## HgPt(CN)2 (Pmn21)
PBEsol, on the structure from r²SCAN+rVV10 results
electronic permittivity in PBEsol: 7.71